Calculated properties

| Crystal | Space group | System | Method | Remark | Result |
|---|---|---|---|---|---|
| LiHf2RuBi2 | P4/mmm | - | r²SCAN | - | V/N 21.8 Å^3/atom |
| double perovskite Sr₂CrNbO₆ (111) | - | terminated by a half layer of Cr over SrO₃ | r²SCAN+U | - | surface energy per unit area 1.81 J/m2 |
| Ca3CrN3 | Cmcm | - | r²SCAN | - | chromium 3d occupation number per atom 4.6; Cr 3d-band center vs. VBM (occupied states) -2.83 eV; nitrogen 2p occupation number per atom 4.5; N 2p-band center vs. VBM (occupied states) -3.35 eV |
| CuCo2F9 | C2 | - | r²SCAN+U | - | formation energy relative to the convex hull 23 meV atom⁻¹; ρ 3.62 g/cm³ |
| NaCl-type GaTe (110) | - | - | r²SCAN+rVV10 | - | surface energy per unit area 0.46 J/m2 |
| crystalline Al₃Hf on top of a-Al₂O₃, with 2 O/nm² at the interface | - | - | r²SCAN | a learned potential made the glass; this method failed its lab check | effective workfunction Φ_eff 3.497 eV |
| cation-ordered rock-salt Li₃NbO₄ | - | vacant O site (Va_O), site 24g at 0.12 0.12 0.64 | r²SCAN with HSE06 band edges | further charges may be stable | double donor level (+2/+1) above Ev 3.50 eV; double donor level (+2/+1) below Ec 2.01 eV; donor level (+1/0) above Ev 4.46 eV; donor level (+1/0) below Ec 1.05 eV |
| orthorhombic MgB₄O₇ | Cmcm, no. 63 | - | r²SCAN+rVV10 | - | V/N 7.5 Å^3/atom |